Computed values

| formula | symmetry | method | result |
|---|---|---|---|
| Nb2O5 | Pmmn | PBE | conventional cell volume (Z = 2) 200.2 Å³ |
| EuIn2O4 | C2/m | PBEsol | conventional cell volume (Z = 2) 214.5 Å³; volume per atom 15.32 Å³ |
| PtS | P4_2/mmc | LDA | conventional cell volume (4 atoms) 72.20 Å³; volume per atom 18.05 Å³ |
| Y2NbRuSi2 | P-4m2 | r2SCAN | conventional cell volume 118.3 Å³; number of atoms in the cell 6 |
| Nb3Co2NiSi3 | P3m1 | PBEsol | conventional cell volume 133.7 Å³; number of atoms in the cell 9; volume per atom 14.86 Å³ |
| cubic Laves phase GdMg2 | - | PBEsol | conventional cell volume (Z = 8) 614.4 Å³; volume per atom 25.60 Å³ |
| HfSi2O6 | Cm | r2SCAN | conventional cell volume (Z = 2) 174.8 Å³ |
| GaSCl | P21/m | rVV10 | conventional cell volume (6 atoms) 145.2 Å³ |
| Ga2TeSe | R3m | PBE+D3(BJ) | conventional cell volume (hexagonal axes) 327.2 Å³; number of atoms in the cell 12 |
| AgSe | C2/c | LDA | conventional cell volume 160.6 Å³; number of formula units Z 4 |
| YThTeBr5 | Pm | r²SCAN+rVV10 | conventional cell volume (Z = 1) 246.8 Å³; volume per atom 30.85 Å³ |
| In3GaSe4I4 | P1 | PET-OMat-S+D3(BJ) (machine-learned potential) | conventional cell volume 397.5 Å³; number of formula units Z 1 |
| HfTa3 | P-6m2 | r2SCAN | conventional cell volume (Z = 1) 77.03 Å³ |
| Fe17Ni12 | I-43m | r2SCAN | conventional cell volume 667.0 Å³; number of formula units Z 2 |
| Pb3SiGe8 | P1 | r2SCAN | conventional cell volume (12 atoms) 320.4 Å³; volume per atom 26.70 Å³ |
| LaAlSi2 | P-3m1 | r2SCAN | conventional cell volume (8 atoms) 173.9 Å³ |
| TiTaSi4 | F222 | PET-OMat-S (machine-learned potential) | conventional cell volume 346.7 Å³; number of atoms in the cell 24 |
| SiC | R-3m | non-SCC DFTB (tight binding) | conventional cell volume (hexagonal axes) 132.2 Å³; number of formula units Z 6 |
| Zr2FeSi3 | P6_3/mmc | PBEsol | conventional cell volume 172.0 Å³; number of formula units Z 2 |
| ZrTiVO6 | Ama2 | r²SCAN+U | conventional cell volume (36 atoms) 397.8 Å³ |
| BaCdO2 | P4/nmm | r2SCAN | conventional cell volume 143.5 Å³; number of atoms in the cell 8 |
| Cs2Li2(O2)(OH)2 | Immm | r2SCAN | conventional cell volume 350.6 Å³; number of formula units Z 2 |
| K4Ca4AsP3 | P-1 | PET-OMat-S (machine-learned potential) | conventional cell volume 775.1 Å³; number of atoms in the cell 24 |
| Nb2CoRh | C2/m | r2SCAN | conventional cell volume 238.4 Å³; number of atoms in the cell 16 |
| Sc6GeS5 | C2/m | HISS | conventional cell volume (24 atoms) 432.4 Å³ |
| MoO3 | Cmcm | rVV10 | conventional cell volume 205.6 Å³; number of atoms in the cell 16 |
| Al2AsSb | R3m | PET-OMat-S (machine-learned potential) | conventional cell volume (hexagonal axes, 12 atoms) 321.7 Å³ |
| Cu5AuZn2 | Pbam | r2SCAN | conventional cell volume 204.0 Å³; number of atoms in the cell 16 |
| Ti2Al | Cmcm | WC | conventional cell volume (Z = 4) 195.0 Å³; volume per atom 16.25 Å³ |
| Na2SO4 | I-42m | r2SCAN | conventional cell volume (Z = 2) 222.7 Å³; volume per atom 15.91 Å³ |
| Tl4AsP3S8Se8 | C2 | PBEsol | conventional cell volume 1264 Å³; number of formula units Z 2 |
| cadmoindite (CdIn2S4) | - | r2SCAN | conventional cell volume 1299 Å³; number of atoms in the cell 56 |